According to HSE06 hybrid DFT, a-In2O3 (remark: a learned potential made the glass) has a computed gap including band-tail states of 2.12 eV. According to r2SCAN meta-GGA, hexagonal BBi3O9Te (P63, hexagonal) has a most intense Raman peak of 81 cm-1, a % of total integrated Raman intensity in the dominant peak of 21, a Raman efficiency of the strongest peak of 410 ×10⁻⁹ per cm per sr, a total Raman scattering efficiency S of 2000 ×10⁻⁹ per cm per sr and a Tr(ε∞)/3 of 4.75. At the r2SCAN+rVV10 level, monoclinic AsGeP (P21, monoclinic) shows an energy above the hull (EAH) of 23 meV/atom, an E_coh of 3.57 eV/atom and a density of 4.40 g/cm3. At the r2SCAN meta-GGA level, the (11-1) surface of RbSO2F (P21/m) (ending in O over SF) shows an E_surf of 0.13 J/m². At the r2SCAN+rVV10 level, monoclinic Ba2P2Si (P21/c, monoclinic) shows a B0 of 43 GPa. According to r2SCAN meta-GGA, tetragonal Mn2Ni9In intermetallic (P4/mmm, tetragonal) has a C11 of 250 GPa, a C12 of 144 GPa, a C13 of 150 GPa, a C33 of 243 GPa, a C44 of 126 GPa and a C66 of 128 GPa. At the GGA-PBEsol level, Rb2ZnCl4 (I4/mmm) shows a lowest ω_opt(Γ) (< 0 if imaginary) of 54.50 cm-1, an average ε∞ of 2.999, a directionally averaged long-wavelength refractive index of 1.732 and an optical anisotropy Δn (ne − no) of -0.052. At the SevenNet-0 (machine-learned potential) level, trigonal C4SiTiV2 (P3m1, trigonal) (constrained to the TiMo2SiC4 lattice) (remark: doubtful: it relaxed to a cell whose proportions differ from the given one's by over 8%) shows a lowest ω_opt(Γ) (< 0 if imaginary) of 76.04 cm-1.